DFT results

| formula | symmetry | system | functional | electron work function [eV] |
|---|---|---|---|---|
| rhombohedral Ti2TaNbC3 (11-20) | R3m, #160 | t_film = 6.2 Å | HSE | 3.46 |